DFT results

wurtzite GaN (P6₃mc, hexagonal), vacant N site (Vac_N) by DFT-HSE06 (remark: further charges may be stable) => (+3/+1) level relative to the valence band maximum 0.49 eV, (+3/+1) level's depth below the conduction band minimum 2.70 eV, (+1/0) level relative to the valence band maximum 3.10 eV, (+1/0) level's depth below the conduction band minimum 0.09 eV
BiAgCa₂S₄ (Fmm2, orthorhombic), Bi antisite on the Ca site (Bi_Ca) by r2SCAN with HSE06 band edges => (+1/0) level relative to the valence band maximum 1.31 eV, (+1/0) level's depth below the conduction band minimum 0.00 eV
PdGeO4 (C2/m), F on O's site, site 4i at 0.11 0 0.38 by r2SCAN+rVV10 with HSE06 band edges (remark: further charges may be stable) => (+1/0) level relative to the valence band maximum 2.03 eV, (+1/0) level's depth below the conduction band minimum 1.08 eV
BiGaPt₂Zr₂ (I-42d, tetragonal), N-for-Bi substitution (N_Bi) by r2SCAN with HSE06 band edges => (0/-1) level relative to the valence band maximum 0.20 eV, (0/-1) level's depth below the conduction band minimum 1.04 eV, (-1/-2) level relative to the valence band maximum 0.49 eV, (-1/-2) level's depth below the conduction band minimum 0.75 eV, (-2/-3) level relative to the valence band maximum 0.95 eV, (-2/-3) level's depth below the conduction band minimum 0.30 eV
CdKSb (P4/nmm, tetragonal), Tm-for-Cd substitution (Tm_Cd) by DFT-HSE06 (remark: further charges may be stable; 4f levels left out) => (+1/0) level relative to the valence band maximum 0.36 eV, (+1/0) level's depth below the conduction band minimum 0.01 eV
Rb2Mg5As4 (Cmcm), Al on Mg's site, site 8g at 0.14 0.37 0.25 by DFT-HSE06 (remark: further charges may be stable) => (+1/0) level relative to the valence band maximum 2.09 eV, (+1/0) level's depth below the conduction band minimum 0.02 eV
AgZnPO4 (P21), interstitial O by DFT-HSE06 (remark: further charges may be stable) => (-1/-2) level relative to the valence band maximum 2.42 eV, (-1/-2) level's depth below the conduction band minimum 1.47 eV
ordered Zr₀.₇₅Ti₀.₂₅O₂ (I-42m, tetragonal), F-for-O substitution (F_O), 8i Wyckoff site with reduced coordinates (0.21, 0.21, 0.16) by DFT-HSE06 (remark: further charges may be stable) => (+1/0) level relative to the valence band maximum 4.07 eV, (+1/0) level's depth below the conduction band minimum 1.06 eV
corundum (Al₂O₃), Sn-for-Al substitution (Sn_Al) by r2SCAN with HSE06 band edges (remark: further charges may be stable) => (+1/-1) level relative to the valence band maximum 5.91 eV, (+1/-1) level's depth below the conduction band minimum 2.18 eV
tetragonal SiS₂ (I-42d, tetragonal), Ti-for-Si substitution (Ti_Si) by r2SCAN with HSE06 band edges => (+1/0) level relative to the valence band maximum 0.06 eV, (+1/0) level's depth below the conduction band minimum 4.15 eV, (0/-1) level relative to the valence band maximum 2.85 eV, (0/-1) level's depth below the conduction band minimum 1.36 eV
HgCu₂GeSeS₃ (Cm, monoclinic), F-for-S substitution (F_S), site 4b, x/a = 0.35, y/b = 0.28, z/c = 0.22 by DD-RSH-CAM => (+1/0) level relative to the valence band maximum 1.26 eV, (+1/0) level's depth below the conduction band minimum 0.00 eV
Cd4ZnTe5 (R3m), Cd vacancy, site 3a at 0 0 0.4 by DFT-HSE06 (remark: further charges may be stable) => (-1/-2) level relative to the valence band maximum 0.57 eV, (-1/-2) level's depth below the conduction band minimum 1.00 eV
GaLa₂N₃ (C2/c, monoclinic), Cr-for-Ga substitution (Cr_Ga) by DFT-HSE06 => (+3/+2) level relative to the valence band maximum 1.06 eV, (+3/+2) level's depth below the conduction band minimum 1.56 eV, (+2/+1) level relative to the valence band maximum 1.28 eV, (+2/+1) level's depth below the conduction band minimum 1.35 eV, (+1/0) level relative to the valence band maximum 2.15 eV, (+1/0) level's depth below the conduction band minimum 0.48 eV
sinoite (Si₂N₂O), F–F defect pair (F_O–F_O) by PBE0 => (+2/0) level relative to the valence band maximum 3.69 eV, (0/-2) level relative to the valence band maximum 4.87 eV
Sr2MgBiSb (Cmc21), Sb vacancy by r2SCAN+rVV10 with HSE06 band edges => (+2/+1) level relative to the valence band maximum 0.32 eV, (+2/+1) level's depth below the conduction band minimum 0.86 eV, (+1/0) level relative to the valence band maximum 1.08 eV, (+1/0) level's depth below the conduction band minimum 0.10 eV
α-Ge₃N₄, Ge interstitial (Geᵢ) by DFT-HSE06 => (+2/+1) level relative to the valence band maximum 2.78 eV, (+2/+1) level's depth below the conduction band minimum 1.02 eV, (+1/0) level relative to the valence band maximum 3.16 eV, (+1/0) level's depth below the conduction band minimum 0.63 eV, (0/-2) level relative to the valence band maximum 3.58 eV, (0/-2) level's depth below the conduction band minimum 0.22 eV
Cd₂HgTe₃ (Cmc2₁, orthorhombic), H interstitial (Hᵢ) by DFT-HSE06 => (+1/0) level relative to the valence band maximum 1.06 eV, (+1/0) level's depth below the conduction band minimum 0.00 eV
monoclinic ZrO₂, F–F defect pair (F_O–F_O) by PBE0 => (+2/+1) level relative to the valence band maximum 5.22 eV, (+1/0) level relative to the valence band maximum 5.43 eV
ordered Mg₀.₁₂₅Zn₀.₈₇₅Se (F-43m, cubic), Se antisite on the Zn site (Se_Zn), site 4b, x/a = 0.5, y/b = 0.5, z/c = 0.5 by r2SCAN with HSE06 band edges => (+2/+1) level relative to the valence band maximum 0.27 eV, (+2/+1) level's depth below the conduction band minimum 2.22 eV, (+1/0) level relative to the valence band maximum 0.70 eV, (+1/0) level's depth below the conduction band minimum 1.79 eV, (0/-1) level relative to the valence band maximum 1.95 eV, (0/-1) level's depth below the conduction band minimum 0.54 eV
delafossite AgScO2 (R-3m), Ag on Sc's site by DD-RSH-CAM => (+1/0) level relative to the valence band maximum 0.35 eV, (+1/0) level's depth below the conduction band minimum 3.90 eV, (0/-1) level relative to the valence band maximum 1.52 eV, (0/-1) level's depth below the conduction band minimum 2.72 eV, (-1/-2) level relative to the valence band maximum 2.45 eV, (-1/-2) level's depth below the conduction band minimum 1.80 eV
GaBa₂GeN (P2₁/m, monoclinic), B-for-Ge substitution (B_Ge) by r2SCAN+rVV10 with HSE06 band edges => (0/-1) level relative to the valence band maximum 0.35 eV, (0/-1) level's depth below the conduction band minimum 0.03 eV
yttrium gallium garnet (Ga₅Y₃O₁₂), Mg-for-Y substitution (Mg_Y) by DD-RSH-CAM (remark: further charges may be stable) => (0/-1) level relative to the valence band maximum 2.29 eV, (0/-1) level's depth below the conduction band minimum 4.50 eV
LiN3 (C2/m), Li vacancy by r2SCAN with HSE06 band edges => (+1/-1) level relative to the valence band maximum 2.76 eV, (+1/-1) level's depth below the conduction band minimum 2.26 eV
MoCdTeO₆ (P-42₁m, tetragonal), vacant O site (Vac_O), Wyckoff 4e, x = 0.18, y = 0.68, z = 0.43 by DFT-HSE06 => (+2/+1) level relative to the valence band maximum 2.76 eV, (+2/+1) level's depth below the conduction band minimum 1.56 eV
MoTmO₄F (C2/m, monoclinic), vacant O site (Vac_O), crystallographic position 8j, x/a = 0.21, y/b = 0.31, z/c = 0.16 by DFT-HSE06 (remark: further charges may be stable; 4f levels left out) => (+2/+1) level relative to the valence band maximum 3.28 eV, (+2/+1) level's depth below the conduction band minimum 1.94 eV, (+1/0) level relative to the valence band maximum 4.88 eV, (+1/0) level's depth below the conduction band minimum 0.34 eV, (0/-1) level relative to the valence band maximum 5.16 eV, (0/-1) level's depth below the conduction band minimum 0.06 eV
monoclinic HfO2 (P21/c), Ca on Hf's site next to Ca on Hf's site by PBE0 (remark: the host may rearrange around Ca_Hf–Ca_Hf(0); the host may rearrange around Ca_Hf–Ca_Hf(-1)) => (0/-1) level relative to the valence band maximum 1.17 eV
diamond cubic Si, substitutional Ce dopant (Ce_Si) by r2SCAN with HSE06 band edges => (0/-1) level relative to the valence band maximum 0.90 eV, (0/-1) level's depth below the conduction band minimum 0.24 eV
O₆₀La₂₀Al₂₀ glass, C interstitial (Cᵢ), site-averaged by DFT-r2SCAN (remark: the same calculation in HSE06 failed its lab check; a learned potential made the glass) => (-2/-4) level relative to the valence band maximum 3.10 eV, (+2/-1) level relative to the valence band maximum 2.73 eV, (-1/-4) level relative to the valence band maximum 3.12 eV, (+2/-4) level relative to the valence band maximum 2.92 eV
ordered Hg₀.₂₅Cd₀.₇₅Te (I-42m, tetragonal), In-for-Cd substitution (In_Cd), site 2b, x/a = 0, y/b = 0, z/c = 0.5 by DD-RSH-CAM => (+1/0) level relative to the valence band maximum 1.47 eV, (+1/0) level's depth below the conduction band minimum 0.00 eV
CuY₃GeSe₇ (P6₃, hexagonal), Sb-for-Ge substitution (Sb_Ge) by DFT-HSE06 => (+1/0) level relative to the valence band maximum 1.24 eV, (+1/0) level's depth below the conduction band minimum 0.82 eV, (0/-1) level relative to the valence band maximum 1.39 eV, (0/-1) level's depth below the conduction band minimum 0.67 eV
AlZnSbTe (R3m, rhombohedral), vacant Al site (Vac_Al) by DFT-HSE06 (remark: further charges may be stable) => (+1/-1) level relative to the valence band maximum 0.59 eV, (+1/-1) level's depth below the conduction band minimum 1.46 eV, (-1/-2) level relative to the valence band maximum 0.70 eV, (-1/-2) level's depth below the conduction band minimum 1.35 eV, (-2/-3) level relative to the valence band maximum 1.28 eV, (-2/-3) level's depth below the conduction band minimum 0.77 eV
Al₂CaBa₂P₄ (C2/m, monoclinic), Dy-for-Ca substitution (Dy_Ca) by DFT-HSE06 (remark: 4f levels left out) => (+1/0) level relative to the valence band maximum 1.00 eV, (+1/0) level's depth below the conduction band minimum 0.02 eV